Simulation summary

| Crystal | Space group | Case | Functional | Result |
|---|---|---|---|---|
| Ca3Cu3Zn | Cmcm | - | DFT (r2SCAN) | absorption cross section per unit volume of a small sphere in water from 400 to 700 nm 38 μm²/μm³; absorption cross section per unit volume of a small sphere in water from 700 to 1350 nm 3.4 μm²/μm³ |
| CuNbO3 | P21/c | hole-type charge carriers | HSE06+SOC | Seebeck coefficient at 600 K and a carrier concentration of 1e+18 cm⁻³ 784 uV/K; Seebeck coefficient at 600 K and a carrier concentration of 1e+19 cm⁻³ 586 uV/K; Seebeck coefficient at 600 K and a carrier concentration of 1e+20 cm⁻³ 388 uV/K; Seebeck coefficient at 600 K and a carrier concentration of 1e+21 cm⁻³ 192 uV/K |